When monolayer α-In2Se3 (octahedral In down) on Ti(0001) is calculated with r2SCAN+rVV10 (remark: the sheet didn't stay whole), the unrelaxed work of separation W_sep is 6.187 J m⁻², the monolayer–substrate separation is 1.863 angstrom, the contact work function is 4.581 eV and the vacuum-level shift ΔE_vac upon sheet adsorption is 0.199 eV. When BaCu2CrS4 (barium copper chromium sulfide) (I222, orthorhombic) is calculated with r²SCAN (remark: has imaginary modes; without LO-TO splitting), the top zone-centre optical mode is 404 cm⁻¹. We ran vdW-DF3-opt1 on LaInF6 (lanthanum indium fluoride) (Fm-3m, cubic) ((001)-plane biaxial strain: +1%) and found that its average volume per atom is 21.7 Å³/atom. We ran r²SCAN on CdScNpO6 (cadmium scandium neptunium oxide) (P-31c, trigonal) and found that its zz component of the Cd electric-field-gradient tensor in its principal axis system is 1.94 ×10²¹ V/m², its EFG asymmetry (Cd) is 0.00, its zz component of the Sc electric-field-gradient tensor in its principal axis system is 2.85 ×10²¹ V/m², its EFG asymmetry (Sc) is 0.00, its size of the Sc NMR quadrupolar coupling C_Q is 15.2 MHz and its highest-frequency Sc NQR line is 3.25 MHz. When CaSn2GeTe4 (P2/m, monoclinic) is calculated with r2SCAN+rVV10, the size of the Ge NMR quadrupolar coupling C_Q is 5.63 MHz and the highest-frequency Ge NQR line is 0.930 MHz. We ran HSE06 on the (11-20) surface of MgCrF6 (P312) (9.6 Å film) and found that its calculated E_gap is 0.38 eV. When the Sc_{Mo} defect in 2H-MoS2 (in the growth limit that most favours this defect) is calculated with r2SCAN+rVV10 with HSE06 band edges (remark: further charges may be stable), the midgap formation energy is 2.23 eV. When CdI2-type NiO2 is calculated with r2SCAN+U, the average volume per atom is 10.3 Å³/atom. When LiHoGe (lithium holmium germanide) (P-62m, hexagonal) is calculated with r²SCAN, the percent expansion of the a axis for 1% volume expansion is 0.39 and the per cent change in c-axis length for a unit-cell volume change of 1 per cent is 0.23. When the Sb_{Te} defect (site 2 of 2) in ordered CdS0.25Te0.75 (Pmm2, orthorhombic) (1/12 substitution) is calculated with r²SCAN, the lattice parameter a is 4.487 angstrom, the lattice parameter b is 9.005 angstrom, the c-axis length is 6.419 angstrom, the mean distance between the dopant and its 4 nearest neighbours is 2.756 angstrom and the relative change in volume per atom is -0.233 %. When Ti4Sb2P (Pbam) is calculated with r²SCAN, the ε_2^inter(0.5 eV) is 52, the ε_2^inter(0.75 eV) is 35, the ε_2^inter(1 eV) is 29, the ε_2^inter(1.25 eV) is 24, the ε_2^inter(1.5 eV) is 21 and the ε_2^inter(2 eV) is 17. We ran r²SCAN on Pt8In2Sb (platinum indium antimonide) (P4/mmm, tetragonal) and found that its lightness in the CIE L*a*b* color space is 85, its CIELAB a* (+ red, − green) is 1, its color parameter b* is 1 and its CIELAB chroma is 2.